Task: estimate the DFT-r2SCAN result for La₂In₃Sn [Pmm2].
Answer: permittivity at 633 nm (ε1) -1.1 and permittivity at 633 nm (ε2) 15

Task: estimate the DFT-r2SCAN result for Ti3Pt2Ga [P4/mmm].
Answer: permittivity at 633 nm (ε1) -0.29 and permittivity at 633 nm (ε2) 26